Task: estimate the r²SCAN result for crystalline Zr$_{3}$AlN$_{4}$/a-HfO$_{2}$, with 2 O/nm² at the interface (remark: a learned potential made the glass).
Answer: separated-electrode WF 4.605 eV and work of separation W$_{sep}$ without relaxation 4.368 J m⁻²

Task: estimate the r2SCAN+rVV10 with HSE06 band edges result for fcc Pt(110) deposited on rhombohedral CsGeI$_{3}$(11$\bar{2}$0) (remark: this method failed a lab check: a barrier's change between two metals on one substrate).
Answer: E$_{c}$ − E$_{F}$ at the interface 1.35 eV and E$_{F}$ − E$_{v}$ at the interface -0.285 eV

Q: What does r²SCAN give for rhombohedral Ti$_{4}$V$_{9}$ in R$\bar{3}$m?
A: The distance between nearest vanadium atoms is 2.42 Å, the distance between nearest titanium atoms is 2.81 Å and the closest Ti–V contact distance is 2.86 Å.

Q: What does r2SCAN+U give for CrTiGeO6 in P42nm?
A: The volume is 9.8 A^3/atom.

Task: estimate the HISS result for a neutral P vacancy (site 2 of 4) in rhombohedral InAl$_{3}$P$_{4}$ in R3m (supercell size: 32 atoms) (remark: doubtful).
Answer: calculated widest band gap in the vicinity of the Fermi level 0.724 eV, net magnetic moment of the simulation cell (spin only) 0.500 μ_B and highest spin magnetic moment among all atomic sites 0.053 μ_B

Q: What does HSE06 give for a pair made of a B atom occupying a Si lattice site and a B atom occupying a Si lattice site in 3C-silicon carbide?
A: The E(0/-) - E$_{VBM}$ is 1.04 eV, the E$_{CBM}$ - E(0/-) is 1.18 eV, the E(-/2-) - E$_{VBM}$ is 1.20 eV and the E$_{CBM}$ - E(-/2-) is 1.03 eV.

Q: What does SG4 give for CoRhZnB in P21?
A: The electronic DOS in a window of about ±0.4 eV centered on the Fermi energy is 0.642 states/eV per atom.

Q: What does r²SCAN give for orthorhombic Mn$_{5}$SiO$_{12}$ (100) in Cmmm (alt. termination)?
A: The surface energy σ is 1.29 J m⁻².

Q: What does HSE06 give for CuSO4·3H2O in Cc?
A: The largest unsigned sphere-projected magnetic moment among copper sites is 0.80 μ_B.

Task: estimate the r2SCAN+U result for rhombohedral Ni$_{2}$ScSbO$_{6}$ in R3.
Answer: P$_{s}$ 81.3 μC cm⁻², upper limit of the energy barrier to polarisation reversal 199 meV per atom, polar double-well depth (upper bound) 58.2 meV per atom, upper bound on the ideal switching field 114 MV/cm and energy of the nonpolar reference structure relative to the polar phase 58.2 meV per atom

Task: estimate the r²SCAN result for Sr2ScPd4Ge3 in P-4m2.
Answer: spectral extent of optical hyperbolicity 0.00 eV and mean interband ε″ (800–2500 nm) 34

Task: estimate the r²SCAN result for Ni6Zn2B in Fm-3m.
Answer: reflectance at 450 nm 49 %, reflectance at 550 nm 60 %, reflectance at 633 nm 65 % and reflectance at 650 nm 66 %